1. Cs2CaCdBi2 (P-4m2): PET-OMAD-S (machine-learned potential) unit cell volume (6 atoms) 238.1 Å³, volume per atom 39.68 Å³
2. TaCaNO2 (P4mm, #99): WC unit cell volume (Z = 1) 65.47 Å³